{"compound": "tetragonal intermetallic TaPt", "space_group": "P4/mmm", "method": "DFT (PBEsol)", "resistivity of a square wire of width 8 nm at 300 K, including spin-orbit coupling [uOhm cm]": 16.2}
{"compound": "rhombohedral CsPbF₃ (cesium lead fluoride)", "space_group": "R3c", "system": "neutral F-site vacancy (V(F)), 30-atom cell, chemical potentials of the pure elements", "method": "DFT (PBEsol)", "formation energy [eV]": 5.01}
{"compound": "trigonal S2 Se4 Sn3", "space_group": "P3m1", "method": "HSE06+D3(BJ)", "c13 [GPa]": 17.36, "c33 [GPa]": 40.01, "c44 [GPa]": 13.72, "Poisson's ratio (Voigt–Reuss–Hill average)": 0.244}
{"compound": "hexagonal intermetallic VMnCo₆", "space_group": "P6̄m2", "method": "DFT (r2SCAN)", "cell volume per atom [Å^3/atom]": 10.2}
{"compound": "tetragonal intermetallic Rh₃Pt₁₂Zn", "space_group": "P4/mmm", "method": "DFT (r2SCAN)", "principal EFG component Vzz at the Zn site [×10²¹ V/m²]": -0.30, "electric field gradient asymmetry η at the zinc nucleus": 0.00, "modulus of the zinc nuclear quadrupole coupling e²Qq/h [MHz]": 0.874, "highest pure quadrupole resonance frequency of zinc [MHz]": 0.262}
{"compound": "monoclinic F1 O4 Sb3", "space_group": "P2₁/c", "system": "electrons in the conduction band", "method": "r²SCAN with spin–orbit coupling", "maximum power factor divided by relaxation time at 300 K [×10¹⁰ W/(m K² s)]": 6.5, "maximum power factor divided by relaxation time at 600 K [×10¹⁰ W/(m K² s)]": 15, "maximum power factor divided by relaxation time at 900 K [×10¹⁰ W/(m K² s)]": 26}
{"compound": "zircon-type HfSiO₄", "system": "F–vacancy defect pair (F(O)–V(Si))", "method": "hybrid DFT (HSE06)", "remark": "F_O–v_Si can rearrange into a lower defect", "total magnetisation (charge state -3) [μ_B]": 0}
{"compound": "FeCu5Al2", "space_group": "P4/mmm", "method": "DFT (r2SCAN)", "mean net atomic charge of Fe from Bader analysis [e]": -0.15, "mean net atomic charge of Cu from Bader analysis [e]": -0.60, "mean net atomic charge of Al from Bader analysis [e]": 1.58}
{"compound": "trigonal LiTlO₂ (lithium thallium oxide)", "space_group": "P3m1", "method": "RPA@r²SCAN", "remark": "doubtful: it includes the strain energy of another functional's geometry", "ΔHf [eV atom⁻¹]": -1.28}
{"compound": "NiF3", "space_group": "P2/m", "method": "r²SCAN+U+rVV10", "dNN(F–F) [Å]": 1.40, "minimum Ni–F interatomic distance [Å]": 2.00}
{"compound": "Li3LaAs2", "space_group": "P-3m1", "system": "(01-11) surface, ending in half a plane of Li over Li and As", "method": "DFT (r2SCAN)", "outward displacement of the outermost Li atoms relative to the slab centre [Å]": -0.53}
{"compound": "monoclinic ordered GaTe₀.₃₇₅Se₀.₆₂₅", "space_group": "Cm", "system": "2D sheet, 2 layers thick", "method": "HSE06+D3", "energy of cleavage [J m-2]": 0.19}
{"compound": "orthorhombic intermetallic CoNiAgCu", "space_group": "Pmm2", "method": "DFT (r2SCAN)", "net magnetization [μB per atom]": 0.64}
{"compound": "Y2CoIn", "space_group": "P4/mmm", "method": "DFT (r2SCAN)", "reflectance at a wavelength of 450 nm [%]": 51, "reflectance at a wavelength of 550 nm [%]": 47, "reflectance at a wavelength of 633 nm [%]": 45, "reflectance at a wavelength of 650 nm [%]": 46}
{"compound": "orthorhombic intermetallic TiV₂Co", "space_group": "Immm", "method": "DFT (r2SCAN)", "cell volume per atom [Å^3/atom]": 13.3}
{"compound": "rhombohedral As1 Hg1 P1", "space_group": "R3m", "method": "r²SCAN+rVV10", "K/G": 1.96, "P-wave velocity VP [km/s]": 2.71, "sound velocity vT (shear mode) [km/s]": 1.50, "mean acoustic wave velocity [km/s]": 1.67, "T_Debye [K]": 170, "κL,min [W/(m·K)]": 0.37}
{"compound": "Cd3GeI8", "space_group": "R-3m", "system": "-0.5% biaxial strain in the (0001) plane", "method": "rVV10", "remark": "without LO-TO splitting", "top zone-centre optical mode [cm-1]": 144}
{"compound": "Pb5HgSe6", "space_group": "C2/m", "method": "optPBE-vdW", "ΔHf [eV atom⁻¹]": -0.49}
{"compound": "triclinic Ca1 Cr1 O7 P2", "space_group": "P1̄", "system": "(001) face, terminated by O over O, from the bulk band edges", "method": "r²SCAN+U", "surface ionization potential [eV]": 5.67}
{"compound": "KGdP4O12", "space_group": "C2/c", "system": "at 300 K", "method": "DFT (r2SCAN)", "median phonon MFP for thermal transport [nm]": 5.5, "thermal-conductivity-weighted median phonon group velocity [km/s]": 2.3, "median lifetime of heat-carrying phonons [ps]": 2.4}
{"compound": "HgIn4Te3", "space_group": "P2/c", "method": "r²SCAN+rVV10", "remark": "without LO-TO splitting", "top zone-centre optical mode [cm-1]": 120}
{"compound": "monoclinic Cs2 In1 Li1 Mg1 Sn3", "space_group": "C2/m", "method": "hybrid DFT (HSE06)", "calculated direct gap Eg^dir [eV]": 0.95, "calculated electronic band gap Eg with SOC included [eV]": 0.62}
{"compound": "SrZrSi2O7", "space_group": "C2", "method": "DFT (r2SCAN)", "remark": "signs depend on the cell's orientation", "electronic EO coefficient r41^el [pm/V]": 0.59, "electronic EO coefficient r43^el [pm/V]": -0.31, "electronic EO coefficient r32^el [pm/V]": -0.33, "electronic EO coefficient r22^el [pm/V]": 0.67, "electronic EO coefficient r52^el [pm/V]": 0.58, "electronic EO coefficient r63^el [pm/V]": 0.56}
{"compound": "triclinic B1 Ba1 O3", "space_group": "P1", "method": "OFR2", "cell volume per atom [Å^3/atom]": 15.3}